crystal  symmetry  system  functional  remark  result
LiSCN  Pnma  (011) surface  r2SCAN+rVV10  -  surface energy 0.19 J/m²
orthorhombic Au2Mg  Cmcm, No. 63  -  DFT (r2SCAN)  -  states at Fermi level with spin-orbit coupling 0.25 per eV per atom
triclinic Co3Cr4P6O24 (010)  P-1, No. 2  top layer O (out of CrO3), then CrO2 (out of CrO3) and P  r2SCAN+U  -  moment within spheres of topmost atoms (Cr) 2.31 μB; moment within spheres of topmost atoms (Co) 2.54 μB
trigonal Pu2TlO6  P-31m, No. 162  -  r2SCAN shifted to the HSE06 gap  -  refractive index at 589 nm (across c) 4.06; refractive index at 589 nm (along c) 2.59
cubic AlMoVTi  F-43m, No. 216  -  DFT (r2SCAN)  -  elastic constant (C11) 224 GPa; elastic constant (C12) 123 GPa; elastic constant (C44) 89.4 GPa
cubic InCo6La12  Im-3, No. 204  -  DFT (r2SCAN)  -  states at the Fermi level 0.83 per eV per atom
Pt2ZnAl  P4/mmm  (101) surface  r2SCAN+rVV10  -  work function 4.72 eV
orthorhombic SnZn2PtSr  Imm2, No. 44  -  DFT (r2SCAN)  -  width of hyperbolic range 0.00 eV; mean interband ε2 from 800 to 2500 nm 34
In(101)/ZnGa2O4(001) (spinel structure) interface  -  -  r2SCAN+rVV10  this method failed a lab check: a work of adhesion's change between two substrates  work of separation 0.94 J/m²; work of adhesion (at most twice the metal's surface energy) 0.94 J/m²; contact angle 35 degrees
tetragonal MgTl2SiS4  I-42m, No. 121  -  hybrid DFT (HSE06)  -  calculated band gap 1.44 eV
orthorhombic FeSbO4 (131)  Cmmm, No. 65  top layer O, then O and FeSb, from the bulk band edges  hybrid DFT (HSE06)  -  surface ionization energy 7.77 eV
tetragonal PtIrFeNb  I-4m2, No. 119  -  r2SCAN + SOC  -  orbital moments (spins along c, Fe) 0.057 μB
P-3m1 BaMg2P2(0001) on Cm ScAl3N4(010) [wurtzite (11-20)]  -  -  r2SCAN+rVV10  -  work of separation 1.69 J/m²; shortest distance across 1.97 Å; interface dipole -0.46 eV
orthorhombic Al2ZrSc2  Cmcm, No. 63  -  DFT (r2SCAN)  -  mean Bader basin volume (Sc) 13.2 Å³; mean Bader basin volume (Zr) 23.3 Å³; mean Bader basin volume (Al) 25.7 Å³
cubic Sn12CaCs10  I-43m, No. 217  -  DFT (r2SCAN)  -  formation energy -0.42 eV per atom
TiRhSn  P-62m  -  DFT (r2SCAN)  -  electrons per atom (filled shells, Sn 5p) 2.9; band centre from the Fermi level (filled shells, Sn 5p) -3.98 eV
tetragonal Ta2Ga2CuLa2NaO12 (100)  P4_2/n, No. 86  -  DFT (r2SCAN)  -  surface energy 1.18 J/m²
tetragonal Al3CuAs2Te2  P-4m2, No. 115  -  DFT (PBEsol)  doubtful  static dielectric constant 11.8
K2Na2TeS  P4mm  -  r2SCAN+rVV10  -  formation energy -1.22 eV per atom
tetragonal Zn6AgBa  P4/mmm, No. 123  -  HISS+SOC  doubtful  density of states within about 0.2 eV of the Fermi level 0.392 states/eV per atom
Zr0.375Hf0.625SiO4  I4_1/amd, No. 141  substitutionally disordered alloy  DFT (r2SCAN)  -  mean nearest neighbour distances (Hf–O) 2.19 Å; mean nearest neighbour distances (Zr–O) 2.20 Å
Ca2CuHfSe5  Cmc21  -  DFT (r2SCAN)  -  mean Bader charge (Ca) 1.52 e; mean Bader charge (Cu) 0.40 e; mean Bader charge (Hf) 2.09 e; mean Bader charge (Se) -1.11 e
orthorhombic VCa2NaF8  Cmmm, No. 65  -  r2SCAN+U  -  site moments (V) 1.54 μB
Ba2Cu(PO4)2  C2/m  at 600 K  DFT (r2SCAN)  -  frequency below which heat is carried (50%) 50 cm-1; frequency below which heat is carried (90%) 286 cm-1
non-crystalline Si36Zr3.6O23N37.5  -  -  r2SCAN+rVV10  a learned potential made the glass  density 3.115 g/cm³; Young's modulus 190.427 GPa; mean coordination of the cations 4.177; mean bond length 1.762 Å; formation energy -1.767 eV/atom
hexagonal Al2AuAgO4  P-6m2, No. 187  at 5 GPa  DFT (LDA)  -  calculated smallest direct gap 1.724 eV
Tl2PaSb2Se6  C2/m  -  hybrid DFT (HSE06)  -  calculated least direct gap 1.86 eV
hexagonal In3CuPt2La3  P-62m, No. 189  -  DFT (r2SCAN)  -  resistivity at 300 K (a) 77 μΩ cm; resistivity at 300 K (c) 22 μΩ cm
Mo2CoB2  Immm  -  DFT (r2SCAN)  -  unscreened plasma energy of free electrons 4.25 eV; least unscreened plasma energy over polarisations 3.65 eV; sunlight absorbed by an opaque piece 41 %; daylight through a 10 nm film 18 %; width of hyperbolic range 0.00 eV; mean interband ε2 from 800 to 2500 nm 43
VCo6Ge  P4/mmm  -  DFT (r2SCAN)  doubtful  net magnetic moment 0.78 μB per atom
rhombohedral RhLaCa3O6  R-3c, No. 167  -  DFT (r2SCAN)  -  vibrational free energy (50 K) 54 meV/atom; vibrational free energy (100 K) 52 meV/atom; vibrational free energy (200 K) 41 meV/atom; vibrational free energy (298 K) 22 meV/atom; vibrational free energy (600 K) -75 meV/atom; vibrational free energy (1000 K) -262 meV/atom
orthorhombic Ca3VN3(100) with a TaN(10-11) (P-62m) overlayer, fit 2  -  -  r2SCAN+rVV10 with HSE06 band edges  this method failed a lab check: a barrier's change between two metals on one substrate  electron barrier 1.29 eV; hole barrier 0.615 eV